Simulation summary

compound	space group	case	theory	remark	result
Rb3GdSi2O7	No. 194	-	r²SCAN	-	distance to the convex hull 0.0 meV per atom; cohesive energy of the solid 5.61 eV per atom; ρ_calc 4.50 g/cm^3
Y3(SeO3)4F	P63	at 300 K	r²SCAN	-	lattice heat conductivity 1.1 W/(m·K); isotopically pure κ_ph 1.1 W/(m·K); κ_L at 100 nm grain size 0.97 W/(m·K); thermal diffusivity due to phonons 0.54 mm²/s; constant-volume volumetric heat capacity ρc_v 2.03 MJ/(m³ K); anharmonic phonon line width in % of frequency (heat-capacity-weighted average) 3.6
Mg2InSbN4	Pmn21	-	r²SCAN	-	electric field gradient (EFG) V_zz at magnesium nuclei -0.41 ×10²¹ V/m²; η_Q(Mg) 0.83; abs(C_Q) for Mg 1.96 MHz; Mg NQR frequency ν_NQR (highest line) 0.534 MHz; electric field gradient (EFG) V_zz at indium nuclei -3.16 ×10²¹ V/m²; η_Q(In) 0.79
CuGaCl4	No. 82	-	r2SCANh	-	theoretical E_g^dir 3.438 eV
Hf5NiSb3	No. 193	-	r²SCAN	-	absorption cross section per unit volume of a small sphere in water from 400 to 700 nm 14 μm²/μm³; absorption cross section per unit volume of a small sphere in water from 700 to 1350 nm 5.5 μm²/μm³
BaNi2P4	No. 139	-	r²SCAN	-	percentage change in lattice constant a for a volume change of 1% 0.31; relative change in cell parameter c (%) for a relative volume change of 1% 0.37
BaTi3Bi4	No. 69	-	r2SCAN+rVV10	-	closest Ti–Bi contact distance 2.87 Å; closest Ba–Bi contact distance 3.52 Å
HgTl2PbBr4	No. 12	ε_biax = -2.25% in the (010) plane	r²SCAN	without LO-TO splitting	highest Γ-point phonon frequency 131 cm^-1
LaMo3O6	P-1	temperature: 900, bands: hse06, carriers: electrons, doping: 19	perturbation theory (r2SCAN)	-	ion-clamped dielectric constant passed to AMSET 9.1
Ti2AlN	No. 194	-	r2SCAN-L	-	volume per atom 13.0 Å³ per atom
WMo2	No. 2	ε_biax = +1.5% in the (010) plane	GGA-PBEsol	-	near-Fermi-level density of states (DOS, window half-width ≈ 0.2 eV) 0.582 states/eV per atom; elastic strain energy 10.38 meV per atom; mean biaxial stress (tension positive) 6.934 GPa
ordered Zr0.5Ti0.5Te	No. 187	(1,1) superlattice	SCAN	-	R(589 nm) 45.62 %; index of refraction n for 589 nm light 3.631; optical constant k at λ = 589 nm 2.294; index of refraction n for 193 nm light 1.914; optical constant k at λ = 193 nm 2.289
Fe2CoAl	No. 99	-	r²SCAN	-	product of resistivity and electron mean free path along the least favourable axis 90.0 ×10⁻¹⁶ Ω m²
CaInGaF6	No. 149	magnesium at the indium position, doped with 25% magnesium	mBEEF	-	theoretical widest gap in the density of states around E_F 2.232 eV; theoretical E_gap (HOMO-LUMO) 0.635 eV
Hg2As3Br	C2/c	Br vacancy	r2SCAN+rVV10 with HSE06 band edges	-	(+1/0) level relative to the valence band maximum 1.45 eV; (+1/0) level's depth below the conduction band minimum 0.01 eV
Na3Ho2ScTe6	No. 12	-	HSE	4f levels left out	theoretical band gap 1.65 eV
CaGaSn	No. 194	-	r2SCAN + SOC	The undoped crystal's own electrons and holes change the coefficient by 10 μV/K or more up to 10²⁰ per cm³ at 300 K, up to 10²⁰ at 600 K and up to 10²¹ at 900 K, and the second set's often at heavier doping and lower temperature too. Those values, of which some even have their sign reversed, hang on the overlap, and on giving electrons and holes the same relaxation time. r2SCAN can close a real gap. HSE06 gives these bands no gap	σ_a/τ (undoped, 300 K) 50 ×10¹⁸ per Ω m s; σ_a/τ (undoped, 600 K) 53 ×10¹⁸ per Ω m s; σ_a/τ (undoped, 900 K) 56 ×10¹⁸ per Ω m s; c-axis electrical conductivity per relaxation time σ/τ of the undoped material at 900 K 75 ×10¹⁸ per Ω m s
Ba2Sr2BiNi8V7O32	P1	-	r2SCAN+U	-	bulk modulus B 97 GPa
FeO	No. 225	-	RPBE	in its own antiferromagnetic order	magnetic moment per atom 0.00 μB per atom
CuInUSe3	No. 63	-	r2SCAN+rVV10	-	cohesive energy of the solid 4.42 eV per atom; ρ_calc 7.09 g/cm^3; formation enthalpy with spin-orbit coupling -0.931 eV per atom
La6Ge3TeSe2	C2/m	-	r2SCAN+rVV10	-	electronic density of states N(E_F) with SO coupling 0.13 per eV per atom
LaMoO3	Pnma	temperature: 300	r2SCAN+U	without scattering by spins	largest eigenvalue of κ_lat (r2SCAN+U, phonon BTE, T = 300 K) 5.42 W/(m·K); average lattice thermal conductivity of the isotopically pure crystal at room temperature (BTE, r2SCAN+U) 5.30 W/(m·K); lattice thermal conductivity along the a axis at room temperature from the Boltzmann transport equation with r2SCAN+U 5.30 W/(m·K); b-axis lattice thermal conductivity κ_l at room temperature from Boltzmann transport theory at the r²SCAN+U level 5.04 W/(m·K); c-axis lattice thermal conductivity at room temperature from the Boltzmann transport equation with r2SCAN+U 5.42 W/(m·K)
ZnTi(BO3)2	P21/c	Al on Zn's site	r2SCAN with HSE06 band edges	further charges may be stable	unpaired-spin count for q = +1 0.00; unpaired-spin count for q = 0 1
V2CoPd6	No. 69	-	r²SCAN	-	electric field gradient (EFG) V_zz at vanadium nuclei -1.24 ×10²¹ V/m²; η_Q(V) 0.22; abs(C_Q) for V 1.56 MHz; V NQR frequency ν_NQR (highest line) 0.332 MHz; electric field gradient (EFG) V_zz at cobalt nuclei -2.84 ×10²¹ V/m²; η_Q(Co) 0.00